Within r2SCAN, cubic double perovskite Sr2MgTeO6 (Fm-3m) is found to have a bulk modulus of 136 GPa.
Within PBEsol+SOC, CaMnNiP2(100) surface (I-4m2) (thickness t = 3.8 Å) is found to have a density of states within about 0.2 eV of the Fermi level of 0.557 states/eV per atom, a largest spin moment on one atom of 2.894 μB and a largest orbital moment on one atom, in size of 0.012 μB.
P63/mmc Ta2AlC(0001) on F-43m TbNiSb(110) was studied in r²SCAN+rVV10 (remark: this method failed a lab check: work of separation), where its work of separation equals 3.37 J/m².
Within PBEsol, K2PbHfSe4 (P2/m) is found to have a formation energy of -1.12 eV/atom.
Within r²SCAN+U, monoclinic Li2V2(PO4)3 is found to have an other spins edge below the valence band top of 1.59 eV and an other spins edge above the conduction band bottom of 0.99 eV.
The (11-20) surface of LaPdP (P63/mmc) (8.5 Å film) was studied in HSE06, where its surface ionization energy equals 3.34 eV.
ZrNiSi2 (Cmcm) was studied in r2SCAN, where its absorption of a small sphere in water (400 to 700 nm) equals 13 μm²/μm³ and its absorption of a small sphere in water (700 to 1350 nm) equals 4.1 μm²/μm³.
Measurements on unstrained AgInTe2 (I-42d) find a smallest direct gap of 1.12 eV (300 K, absorption). Within vdW-DF2, AgInTe2 (I-42m) (-0.5% biaxial strain in the (110) plane) is found to have a calculated smallest direct gap of 0.536 eV.